DFT results

According to GGA-PBEsol, monoclinic Co2SiGe in P21, no. 4 has a Voigt–Reuss–Hill shear modulus of 105.0 GPa, a modulus of elasticity (Hill average) of 270.3 GPa, a Poisson's ratio (Voigt–Reuss–Hill average) of 0.287, a polycrystalline P-wave velocity of 6.591 km s⁻¹, a speed of sound (shear waves, polycrystal) of 3.605 km s⁻¹ and a Debye temperature from elastic wave velocities of 534.5 K.
According to HSE06, Ag on Zr's site in amorphous ZrO2 (remark: this method missed its lab check; a learned potential made the glass) has a std. dev. over sites, vertical level vs. VBM, 0 → -1 of 0.59 eV, a std. dev. over sites, vertical level vs. VBM, -1 → -2 of 0.23 eV, a std. dev. over sites, vertical level vs. VBM, -2 → -1 of 0.19 eV, a std. dev. over sites, vertical level vs. VBM, -2 → -3 of 0.23 eV and a std. dev. over sites, vertical level vs. VBM, -3 → -2 of 0.36 eV.
According to r²SCAN+rVV10, Fr2AgAlCl6 in Fm-3m has a formation energy of -1.86 eV per atom.
At the r²SCAN level, tetragonal LaNi2As2 in P4/nmm, no. 129 shows an elastic stiffness C11 of 196 GPa, an elastic stiffness C12 of 84.1 GPa, an elastic stiffness C13 of 88.9 GPa, an elastic stiffness C33 of 200 GPa, an elastic stiffness C44 of 67.8 GPa and an elastic stiffness C66 of 47.9 GPa.
At the r²SCAN level, tetragonal Cu2ZnAsS4 in I-42m, no. 121 shows a DOS(EF) of 0.38 per eV per atom.
According to r²SCAN+U, hexagonal Ba3Fe2IrO9 in P63mc, no. 186 has an occupation n_5p per Ba atom of 5.9, an occupied Ba 5p band centre relative to the VBM of -10.91 eV, an occupation n_3d per Fe atom of 5.7, an occupied Fe 3d band centre relative to the VBM of -5.39 eV, an occupation n_5d per Ir atom of 6.1 and an occupied Ir 5d band centre relative to the VBM of -4.89 eV.
At the r²SCAN+D3(BJ) level, monoclinic Ca4I5Cl3 in Cm, no. 8 shows a formation energy of -2.35 eV per atom.
According to r²SCAN, cubic YMnFe4 in F-43m, no. 216 has an Y 4d PDOS at EF (states/eV/Y atom) of 0.74, a Mn 3d PDOS at EF (states/eV/Mn atom) of 0.99 and a Fe 3d PDOS at EF (states/eV/Fe atom) of 0.96.
According to r²SCAN with HSE06 band edges, Al on Si's site in diopside (CaMgSi2O6) in C2/c has a free-to-bound emission linewidth at room temperature (electron capture in charge state 0) of 0.76 eV.
According to r²SCAN, VRuAs in F-43m has a largest thickness-shear coupling k² of 8.0 %, a maximum e31,f of a clamped film of 1.89 C/m2 and an energy harvesting figure of merit in the optimum orientation of 8.7 GPa.
According to r²SCAN, orthorhombic Co3Ni in Pmmn, no. 59 has a saturation magnetization of 1.65 T and a P(EF) of -51 %.
At the r²SCAN level, a (11-20) slab of hexagonal SrPtGa in P-6m2, no. 187 (6.5 Å thick) shows an avg. NN distance rNN of 2.693 Å, a slab thickness between the outermost nuclei of 4.412 Å and a minimum nearest-neighbour distance of 2.395 Å.
According to r²SCAN, Ni2Zn in P-3m1 has an absorption cross section per particle volume (C_abs/V) for a small sphere immersed in water, 400 to 700 nm of 21 μm²/μm³ and an absorption cross section per particle volume (C_abs/V) for a small sphere immersed in water, 700 to 1350 nm of 4.3 μm²/μm³.
At the r²SCAN level, monoclinic Ba2Au6GeSi in C2/m, no. 12 shows an occupation n_4p per Ge atom of 3.4, a centroid of the occupied Ge 4p PDOS (EF = 0) of -3.71 eV, an occupation n_3p per Si atom of 3.3 and a centroid of the occupied Si 3p PDOS (EF = 0) of -4.42 eV.
At the HSE06 level, hexagonal Zn7V3O12(SO4)(OH)3 in P63mc, no. 186 shows a theoretical band-gap energy of 4.33 eV.
According to r²SCAN with HSE06 band edges, a substitutional Si impurity at the P site (Si_P) in monoclinic MgP4 in P21/c, no. 14 (4e site (0.4, 0.61, 0.1)) has a (0/−1) defect level above the top of the valence band of 0.10 eV and a (0/−1) defect level below the bottom of the conduction band of 1.10 eV.
According to r²SCAN+U, orthorhombic BiMn2O5 in Pbam, no. 55 (evaluated at temperature T = 300 K) has a frequency ω at which the normalized cumulative κL reaches 50% of 52 cm⁻¹ and a frequency ω at which the normalized cumulative κL reaches 90% of 255 cm⁻¹.
According to r²SCAN, monoclinic Sn3GeSe4 in Cm, no. 8 (at p = 1.5 GPa) has a lowest ω_opt(Γ) (< 0 if imaginary) of 18.99 cm⁻¹.
At the r²SCAN level, tetragonal CaNd2Ta2N6 in I4/mmm, no. 139 shows a bulk modulus B0 of 150 GPa.
According to r²SCAN, monoclinic BaSrLuBiO6 in Pc, no. 7 has a formation energy of -2.66 eV per atom.
According to r²SCAN, orthorhombic Rb2MgH4 in Pnma, no. 62 has a hole effective mass along a of 1.6 m_0, an effective hole mass parallel to b of 2.7 m_0 and a mh* along c of 6.1 m_0.
At the r²SCAN level, tetragonal Sm2ReO5 in P4/n, no. 85 shows a rigidity modulus of 68.0 GPa, an elastic modulus of 177 GPa, a transverse contraction ratio of 0.30, a crystal density of 8.77 g/cm^3, a B of 144 GPa and a universal anisotropic index of 0.11.
At the HSE06 level, AgAl(SeO4)2 in P-3 shows a theoretical smallest direct gap of 4.56 eV, a theoretical electronic band gap Eg with SOC included of 4.40 eV and a theoretical Eg^dir (with SOC) of 4.40 eV.
According to HSE06, Sr9Cr5O18 in Cmc21 has a theoretical band-gap energy of 2.04 eV.
According to HISS, a (110) slab of monoclinic SrAg2Te2 in C2/c, no. 15 (9.7 Å thick) has a VBM depth below vacuum of 5.25 eV.
At the r²SCAN level, triclinic BaC2O4 in P-1, no. 2 shows an EFG Vzz (Ba) of 9.90 ×10²¹ V/m², an EFG asymmetry parameter η at the Ba site of 0.24, a magnitude of the Ba quadrupole coupling constant of 56.5 MHz and a highest ν_NQR(Ba) of 28.5 MHz.
At the r²SCAN+rVV10 level, NaCl-type TbBi shows a plasma frequency ωp of 2.43 eV, an RMS Fermi velocity of 7.72 ×10⁵ m/s and a ρ·λ of 66.0 ×10⁻¹⁶ Ω m².
According to HSE06, Te_Ge or Te_Si at the Ge/Si0.25Ge0.75(001) heterointerface (1.59×10¹⁴/cm²) (remark: the alloy is an ordered stand-in) has a segregation energy from bulk Si0.25Ge0.75 of -0.03 eV, a segregation energy from bulk Ge of -0.04 eV and an energy to move the impurity from the Si0.25Ge0.75 interior to the germanium interior of 0.02 eV.
According to r²SCAN+U, monoclinic K3UI2Cl6 in C2/m, no. 12 has a formation energy of -1.86 eV per atom.
According to r²SCAN, hexagonal Sm3CuSiS7 in P63, no. 173 (evaluated at temperature T = 600 K) has a grain-interior phonon thermal conductivity parallel to a at 100 nm grain size of 0.93 W m⁻¹ K⁻¹, a lattice thermal conductivity along the b axis within a single 100 nm grain of 0.93 W m⁻¹ K⁻¹ and a single-grain lattice thermal conductivity κl (c axis, 100 nm grain) of 1.3 W m⁻¹ K⁻¹.
According to r²SCAN with HSE06 band edges, a vacant Sr site (Va_Sr) in monoclinic Sr2Bi2O2S3 in C2/m, no. 12 has a (+4/−2) defect level above the top of the valence band of 0.66 eV and a (+4/−2) defect level below the bottom of the conduction band of 1.41 eV.
According to r²SCAN, triclinic La(H2PO2)3 in P-1, no. 2 has a nearest-neighbour H–P distance of 1.40 Å, a nearest-neighbour P–O distance of 1.51 Å and a nearest-neighbour La–O distance of 2.45 Å.